Simulation summary

According to r²SCAN + spin-orbit coupling, CrO6TeY (space group P-31c) has a magnetic anisotropy constant of 0.082 MJ/m³ and a magnetic anisotropy energy of 0.057 meV per magnetic atom. At the r²SCAN+rVV10 level, PrRbSe2 (space group R-3m) (remark: 4f levels left out) shows a gap slope with pressure of -51.0 meV/GPa, a theoretical gap slope with log volume of 1.93 eV, a theoretical least direct gap slope with log volume of 2.13 eV and a hydrostatic bulk modulus of 37.8 GPa. At the PBEsol level, Ni3Pt (space group I4/mmm) shows a resistivity at 300 K of 4.8 μΩ cm. According to HSE06, monazite-type CaO4S (space group P21/c) has a theoretical least direct gap of 8.21 eV and a theoretical band gap with spin-orbit coupling of 8.21 eV. At the r²SCAN level, F6GaPd (space group P-1) shows a rms displacement at 298 K (F, a) of 0.106 Å, a rms displacement at 298 K (F, b) of 0.102 Å and a rms displacement at 298 K (F, c) of 0.109 Å. According to r²SCAN + spin-orbit coupling, holes in AuScSnTe3 (space group P21/m) (remark: The undoped crystal's own electrons and holes change the coefficient by 10 μV/K or more up to 10¹⁹ per cm³ at 600 K and up to 10²⁰ at 900 K, and the second set's often at heavier doping and lower temperature too. Those values hang on the gap, and on giving electrons and holes the same relaxation time. r2SCAN usually makes a gap too narrow. HSE06 gives these bands a gap of 0.54 eV) has a Seebeck coefficient at 900 K (doping 1e+18 per cm³) of 55 μV/K, a Seebeck coefficient at 900 K (doping 1e+19 per cm³) of 94 μV/K, a Seebeck coefficient at 900 K (doping 1e+20 per cm³) of 202 μV/K and a Seebeck coefficient at 900 K (doping 1e+21 per cm³) of 69 μV/K. According to HSE06, a Zn dopant on a Si site in alpha-quartz O2Si (space group P3221) has a transition level above valence band (-1/-2) of 3.26 eV and a transition level below conduction band (-1/-2) of 4.54 eV. According to r²SCAN with HSE06 band edges, the H interstitial in Li4O5U (space group I4/m) has a unpaired electrons (charge +1) of 0.00 and a unpaired electrons (charge 0) of 1.